DFT results

silver subfluoride (Ag₂F); LDA; unit cell volume 40.82 Å³; number of formula units Z 1; volume per atom 13.61 Å³
β-Ge₃N₄ (space group P6₃/m, No. 176); revPBE; volume of the conventional unit cell 180.9 Å³; number of formula units Z 2
Sn2Si3Ge2C (space group Pm); PET-OMat-S (machine-learned potential); volume of the conventional unit cell 173.8 Å³; number of formula units Z 1
Au-Cu-In compound Au₃CuIn (space group Pmmn, No. 59); r²SCAN; volume of the unit cell (Z = 2) 183.7 Å³
Y-Ni-Ga compound Y₃Ni₄Ga₄ (space group Immm, No. 71); r²SCAN; volume of the unit cell (Z = 2) 385.2 Å³
TaWS3Se (space group P3m1); rev-vdW-DF2; unit cell volume (6 atoms) 115.6 Å³
Ba-Ca-Pd-Au compound BaCaPdAu (space group R3m, No. 160); r²SCAN; conventional cell volume (hexagonal axes) 347.6 Å³; number of formula units Z 3
FeCoPd4 (space group Cm); EAM (force field); cell volume V 165.4 Å³; number of formula units Z 2; volume per atom 13.78 Å³